Computed values

According to r2SCAN+rVV10 shifted to the HSE06 gap, Ba2SrI6 (P-62m) has a photon energy hν at the 1 per micron onset of direct absorption of 4.52 eV, a calculated E_onset − E_g of 0.82 eV, a photon energy hν at the 10 per micron onset of direct absorption of 5.15 eV, a direct optical absorption coefficient α at λ = 589 nm of 0.00 per μm and an ideal solar conversion efficiency of a 0.5 micron thick PV cell without phonon-assisted absorption of 0.1 %.

According to r2SCAN+rVV10, the (131) MoGa2 surface (Cmcm) has a work function of 4.50 eV.